Simulation summary

According to r2SCAN, SrSn(AsO4)2 (C2/m, #12) has a band-gap shift per unit pressure of 61.8 meV/GPa, a theoretical ∂Eg/∂(ln V) of -3.25 eV, a theoretical hydrostatic deformation potential of the lowest direct gap (dE/d ln V) of -2.88 eV and a bulk modulus of 52.5 GPa.
According to r2SCAN+U, MnGa2O4 (Fd-3m) has a band-gap shift per unit pressure of 18.9 meV/GPa, a theoretical ∂Eg/∂(ln V) of -3.50 eV, a theoretical hydrostatic deformation potential of the lowest direct gap (dE/d ln V) of -3.58 eV, a log-log slope of magnetic moment versus volume of 0.04 and a bulk modulus of 186 GPa.